First-principles data

Compound, Space group, System, Theory, Remark, Result, experiment
CuGdSrTe3, #63, Mössbauer signal from 155Gd nuclei, r2SCAN+rVV10, -, Gd IS (vs. SmPd3 source) 0.57 mm/s; Gd quadrupole coupling constant -0.47 mm/s; principal component of the electric field gradient at the gadolinium site -1.07 ×10²¹ V/m²; ηQ(Gd) 0.48, -
AlFeGe, #131, -, r2SCAN meta-GGA, -, rigidity modulus 73.2 GPa; modulus of elasticity in tension 178 GPa; negative ratio of transverse to axial strain 0.22; ρ 5.70 g/cc; bulk modulus under hydrostatic loading 103 GPa; elastic anisotropy index Aᵁ 0.84, -
Co3Lu4O14Ru, #166, -, r2SCAN+U, -, ρ 8.46 g/cc; energy above the convex hull of competing phases 25 meV atom⁻¹, -
TaBrCl4, P-1, -, r2SCAN+rVV10, -, NN Ta–Cl separation 2.26 angstrom; NN Ta–Br separation 2.70 angstrom, -
LiTbSe2, R-3m, "Tb on Li's site, in the growth that favours it most", r2SCAN with HSE06 band edges, further charges may be stable, "defect formation energy ΔHD,q (q = +2, EF = EV) -4.04 eV; defect formation energy ΔHD,q (q = +1, EF = EV) -1.79 eV; defect formation energy ΔHD,q (q = 0, EF = EV) 0.50 eV", -
InAlN2, Pna21, (100) surface, r2SCAN meta-GGA, -, specific surface energy 1.9 J m-2, -
Y2HfIr4Ge3, P-4m2, -, r2SCAN meta-GGA, -, mean imaginary part of the interband dielectric function from 800 to 2500 nm 25, -
tetragonal ADA (AsH6NO4), -, -, DFT-LDA, -, ΔHf -1.2 eV atom⁻¹, formation enthalpy = -251.47 kcal/mol (298 K)
CuInS5Zn3, #1, -, r2SCAN shifted to the HSE06 gap, -, index of refraction at 589 nm along a principal axis tilted 47° from b 2.57; refractive index at 589 nm at 24° to the c axis 2.57; 589 nm refractive index along an indicatrix axis inclined at 18° to a 2.60, -
BiSb2, #12, -, r2SCAN+rVV10, -, mean atoms-in-molecules (AIM) basin volume for Bi 35.2 Å3; mean atoms-in-molecules (AIM) basin volume for Sb 33.8 Å3, -
ordered Cs0.5Rb0.5IO3, #6, -, r2SCAN meta-GGA, -, volume 20 Å^3/atom, -
As4Sc5Se, #87, "V_Sc (q = 0) (next to 5 As and 1 Se), 30-atom simulation cell", HSE06 hybrid DFT, -, average DOS within approximately ±0.4 eV of the Fermi level 0.080 states/eV per atom, -
antiperovskite AlCHo3, -, holes in the valence band, HSE06 hybrid DFT, -, peak thermoelectric power factor per relaxation time at 300 K 4.8 ×10¹⁰ W/(m K² s); peak thermoelectric power factor per relaxation time at 600 K 19 ×10¹⁰ W/(m K² s); peak thermoelectric power factor per relaxation time at 900 K 28 ×10¹⁰ W/(m K² s), -
CoMgO4Si, #62, -, r2SCAN+U, -, upper limit of the phonon spectrum 1036 cm^-1; highest long-wavelength LO phonon frequency ωLO 1036 cm^-1; average phonon frequency 443 cm^-1; equivalent Debye temperature for the first phonon frequency moment 849 K; widest gap in the phonon density of states 214 cm^-1; energy of zero-point lattice vibrations 82.3 meV atom⁻¹, -
FeAl2Si, P63/mmc, -, DFT (PBEsol), -, lowest zone-centre optic mode frequency (negative when imaginary) 149.3 cm^-1, -
CrNp2Te6Tl3, #12, -, r2SCAN+rVV10, -, NN Cr–Te separation 2.84 angstrom; NN Np–Te separation 3.13 angstrom; NN Tl–Te separation 3.39 angstrom, -
Co2O6Pa, #162, -, r2SCAN+U, -, average Bader charge of Co 1.62 e; average Bader charge of Pa 3.07 e; average Bader charge of O -1.05 e, -
InSTe, #63, "P_Te, substituted fraction x = 1/12", r2SCAN meta-GGA, -, substitution energy 0.3 eV, -
AsMgPt5, #123, -, r2SCAN meta-GGA, -, Mg-projected mean phonon frequency 260 cm^-1; Pt-projected mean phonon frequency 113 cm^-1; As-projected mean phonon frequency 190 cm^-1, -
BaCuIn2, Cmcm, -, r2SCAN meta-GGA, -, single-crystal elastic constant C11 77.1 GPa; single-crystal elastic constant C12 31.4 GPa; single-crystal elastic constant C13 33.7 GPa; single-crystal elastic constant C22 60.3 GPa; single-crystal elastic constant C23 21.9 GPa; single-crystal elastic constant C33 83.5 GPa, -
CaMg9Sr2, #166, -, r2SCAN meta-GGA, -, ρ × λ (worst axis) 17.7 ×10⁻¹⁶ Ω m², -
CoSnTb, #62, -, r2SCAN meta-GGA, -, M_tot (excl. 4f) 0.00 μB per formula unit, -
CoRb2Rh2S4, #69, -, r2SCAN meta-GGA, -, mh* along a 1.4 mₑ; hole eff. mass (b direction) 2.0 mₑ; hole effective mass along c 2.0 mₑ, -
AuNNb2Ti, #123, -, r2SCAN meta-GGA, -, magnitude of e²qQ/h at the Nb site 102 MHz; highest nuclear quadrupole resonance frequency of niobium 16.5 MHz; principal component of the electric field gradient at the nitrogen site 0.69 ×10²¹ V/m²; ηQ(N) 0.00; magnitude of e²qQ/h at the N site 0.343 MHz; highest nuclear quadrupole resonance frequency of nitrogen 0.257 MHz, -